Calculated properties

crystal, space group, case, method, result
CaIrRuSi2, "I-4m2, no. 119", lattice fixed to that of CaIrRuGe2, PBEsol, lowest optical-branch frequency at the BZ center (negative for an imaginary mode) 146.2 cm^-1
Ti3Zn2Ga, "P4/mmm, no. 123", "+1.5% biaxial strain parallel to (001), zero out-of-plane strain", HSE06, lowest optical-branch frequency at the BZ center (negative for an imaginary mode) 99.92 cm^-1
PtCu2, "Fm-3m, no. 225", -, EAM (force field), lowest optical-branch frequency at the BZ center (negative for an imaginary mode) 191.2 cm^-1
ordered Mg0.5Zn0.5Te, "P-4m2, no. 115", -, PBEsol, "lowest optical-branch frequency at the BZ center (negative for an imaginary mode) 52.88 cm^-1; isotropic average of the lattice thermal conductivity tensor at 300 K 9.705 W/m-K; basal-plane (⊥ c) lattice thermal conductivity at T = 300 K 10.43 W/m-K; c-axis lattice thermal conductivity at 300 K 8.261 W/m-K; isotopically pure lattice thermal conductivity κ_pure at 300 K, averaged over x, y and z 10.03 W/m-K"
TaSSe, -, "2D sheet, +3% uniaxial strain along the shortest lattice vector", PET-OMat-S (machine-learned potential), lowest optical-branch frequency at the BZ center (negative for an imaginary mode) 154.5 cm^-1
NiInAs, P4/nmm, -, SevenNet-l3i5 (machine-learned potential), lowest optical-branch frequency at the BZ center (negative for an imaginary mode) -64.16 cm^-1
ScAgF4, "P4/mmm, no. 123", -, r²SCAN+D3(BJ)-ATM, lowest optical-branch frequency at the BZ center (negative for an imaginary mode) 90.05 cm^-1; average high-frequency dielectric constant 2.879; polarization-averaged long-wavelength refractive index 1.697; ne − no 0.013
NaAg4Br5, I4/mmm, -, GFN1-xTB (tight binding), lowest optical-branch frequency at the BZ center (negative for an imaginary mode) 16.57 cm^-1
ordered Mg0.4Cd0.6S, "R3m, no. 160", "biaxial ε∥ = +1.5%, (0001) plane", PBEsol, lowest optical-branch frequency at the BZ center (negative for an imaginary mode) 31.24 cm^-1; average high-frequency dielectric constant 5.355; polarization-averaged long-wavelength refractive index 2.314; ne − no -0.047
Sc2YAlN4, P4mm, on the lattice of Sc2InAlN4, PBEsol, lowest optical-branch frequency at the BZ center (negative for an imaginary mode) -132.1 cm^-1
Sr2CN2F2, "P-3m1, no. 164", +1% uniaxial strain parallel to [1-100], optB88-vdW, lowest optical-branch frequency at the BZ center (negative for an imaginary mode) 69.01 cm^-1
PdAuAgIn, "I-4m2, no. 119", "biaxial ε∥ = -2.4%, (100) plane", SevenNet-0 (machine-learned potential), lowest optical-branch frequency at the BZ center (negative for an imaginary mode) 71.40 cm^-1
ordered Cd0.5Mg0.5S0.5Se0.5, "Pmm2, no. 25", -, SG4, lowest optical-branch frequency at the BZ center (negative for an imaginary mode) 60.65 cm^-1; average high-frequency dielectric constant 5.487; polarization-averaged long-wavelength refractive index 2.342
Sn6STe5, P-3m1, -4.5% biaxial strain in the (10-10) plane, r2SCAN, lowest optical-branch frequency at the BZ center (negative for an imaginary mode) -66.28 cm^-1
B3As2Sb, P-4m2, on the lattice of B3P2Sb, r2SCAN, lowest optical-branch frequency at the BZ center (negative for an imaginary mode) 99.29 cm^-1
Y6BiO12, R-3, -4.5% biaxial strain in the (11-20) plane, r2SCAN, lowest optical-branch frequency at the BZ center (negative for an imaginary mode) 112.6 cm^-1
HfTiPd2W2, Imm2, -, r2SCAN, lowest optical-branch frequency at the BZ center (negative for an imaginary mode) -28.21 cm^-1
VHf2MoC4, "Pmmm, no. 47", -, MACE-MPA-0 (machine-learned potential), lowest optical-branch frequency at the BZ center (negative for an imaginary mode) -65.31 cm^-1
LaAg2Sn2, "I4/mmm, no. 139", -, PBEsol, lowest optical-branch frequency at the BZ center (negative for an imaginary mode) 15.16 cm^-1
ordered ScTe0.5S0.5, "R3m, no. 160", "biaxial ε∥ = +1%, (11-20) plane", PBEsol, lowest optical-branch frequency at the BZ center (negative for an imaginary mode) 140.9 cm^-1
SrPdCuGe2, "I-4m2, no. 119", 4 GPa, PET-OMAD-S (machine-learned potential), lowest optical-branch frequency at the BZ center (negative for an imaginary mode) 63.77 cm^-1
Ga3PAsSb, P3m1, -, PET-MAD-S 1.6 (machine-learned potential), "lowest optical-branch frequency at the BZ center (negative for an imaginary mode) 52.88 cm^-1; isotropic average of the lattice thermal conductivity tensor at 300 K 21.14 W/m-K; basal-plane (⊥ c) lattice thermal conductivity at T = 300 K 23.18 W/m-K; c-axis lattice thermal conductivity at 300 K 17.06 W/m-K; isotopically pure lattice thermal conductivity κ_pure at 300 K, averaged over x, y and z 21.61 W/m-K"
GeS2, "Pna21, no. 33", -, r2SCAN, "lowest optical-branch frequency at the BZ center (negative for an imaginary mode) 69.53 cm^-1; isotropic average of the lattice thermal conductivity tensor at 300 K 3.555 W/m-K; isotopically pure lattice thermal conductivity κ_pure at 300 K, averaged over x, y and z 3.606 W/m-K"
L12 FePd3, Pm-3m, at 10 GPa, rev-vdW-DF2, lowest optical-branch frequency at the BZ center (negative for an imaginary mode) 144.2 cm^-1